Calculated properties

* NaTlCdS2 [C2/m, no. 12]: DFT (r2SCAN) volume of the conventional unit cell (Z = 4) 521.9 Å³
* PbSe [R-3m, no. 166]: BEEF-vdW (remark: doubtful: it relaxed to a cell whose proportions differ from the given one's by over 8%) volume of the conventional unit cell (hexagonal axes) 440.9 Å³, number of atoms in the cell 12
* Sr3Ga2O6 [I4/mmm, no. 139]: DFT (r2SCAN) volume of the conventional unit cell 299.1 Å³, number of formula units Z 2, volume per atom 13.60 Å³
* A15 Mo3Ga: LAK volume of the conventional unit cell (8 atoms) 125.9 Å³
* Ce2Rh3Be [R-3m, no. 166]: DFT (r2SCAN) volume of the conventional unit cell (hexagonal axes) 304.2 Å³, number of atoms in the cell 18
* Pb2TiO4 [P4/nmm]: r²SCAN+rVV10 volume of the conventional unit cell (14 atoms) 236.3 Å³, volume per atom 16.88 Å³
* Mg16Sn15GeP32 [I-4, no. 82]: r²SCANh volume of the conventional unit cell 3158 Å³, number of formula units Z 2
* TiNbAlC [P-3m1, no. 164]: PET-OMat-S (machine-learned potential) volume of the conventional unit cell 115.4 Å³, number of atoms in the cell 8
* Al8N2As4SbP [Fmm2, no. 42]: MACE-MPA-0 (machine-learned potential) volume of the conventional unit cell (Z = 4) 1256 Å³
* AgBiS2 [P6_3/mmc, no. 194]: r²SCAN+D4 volume of the conventional unit cell 181.2 Å³, number of formula units Z 2
* Ba2Ca7 [P-31m, no. 162]: SevenNet-l3i5 (machine-learned potential) volume of the conventional unit cell (Z = 1) 420.1 Å³, volume per atom 46.68 Å³
* TaNbCN [Pmn2_1, no. 31]: DFT-PBE volume of the conventional unit cell (8 atoms) 89.94 Å³, volume per atom 11.24 Å³
* NbPtS3Se [P3m1, no. 156]: SCAN+rVV10 volume of the conventional unit cell (Z = 1) 117.4 Å³
* Pb2TiHfO6 [P4/mmm, no. 123]: DFT-PBEsol volume of the conventional unit cell 130.0 Å³, number of formula units Z 1
* CsSiPTe [Cc]: r²SCAN+rVV10 volume of the conventional unit cell (16 atoms) 563.2 Å³, volume per atom 35.20 Å³
* In3PSb2 [Imm2, no. 44]: DFT (r2SCAN) volume of the conventional unit cell (12 atoms) 381.0 Å³
* Sc3Co6ZnIn2 [C2/m, no. 12]: HISS+SOC volume of the conventional unit cell 337.9 Å³, number of formula units Z 2, volume per atom 14.08 Å³
* Ca2YAgSe4 [P2/m, no. 10]: DFT (LDA) volume of the conventional unit cell (Z = 1) 186.8 Å³, volume per atom 23.35 Å³
* CaMn2O4 [Pbcm, no. 57]: r²SCAN+U volume of the conventional unit cell (Z = 4) 306.3 Å³
* PbSi5C3Ge3 [Pm, no. 6]: DFT-PBEsol volume of the conventional unit cell (Z = 1) 195.6 Å³, volume per atom 16.30 Å³
* Ag7Cu [P4/mmm, no. 123]: DFT (r2SCAN) volume of the conventional unit cell (Z = 1) 132.5 Å³
* ScMo5 [C2/m, no. 12]: hybrid DFT (HSE06) volume of the conventional unit cell 192.7 Å³, number of atoms in the cell 12, volume per atom 16.06 Å³
* Nb2O5 [I4/mmm, no. 139]: SevenNet-0 (machine-learned potential) volume of the conventional unit cell (14 atoms) 275.6 Å³
* GdSn22SbO48 [Cm, no. 8]: DFT (r2SCAN) volume of the conventional unit cell (Z = 2) 1758 Å³, volume per atom 12.21 Å³
* TiZrSnS6 [Cm, no. 8]: r²SCAN+D3(BJ) volume of the conventional unit cell (18 atoms) 394.1 Å³
* cubic perovskite BaSnO3: HSE12 volume of the conventional unit cell (5 atoms) 69.54 Å³
* LuZrBi2 [P-3m1, no. 164]: r²SCAN+rVV10 volume of the conventional unit cell (Z = 1) 113.1 Å³
* SiNH6F [R3m, no. 160]: MACE-MPA-0+D3(BJ) (machine-learned potential) volume of the conventional unit cell (hexagonal axes) 274.0 Å³, number of atoms in the cell 27, volume per atom 10.15 Å³
* AgAsSnS4 [Imma, no. 74]: PET-OMAD-S (machine-learned potential) volume of the conventional unit cell 604.5 Å³, number of atoms in the cell 28
* AuSnSb [F-43m]: DFT-PBEsol volume of the conventional unit cell 304.7 Å³, number of formula units Z 4
* MgGeAs2 [Pna2_1, no. 33]: DFT-PBEsol volume of the conventional unit cell (Z = 4) 397.1 Å³, volume per atom 24.82 Å³
* AlGe3C3N [Pm, no. 6]: DFT (r2SCAN) volume of the conventional unit cell 93.44 Å³, number of formula units Z 1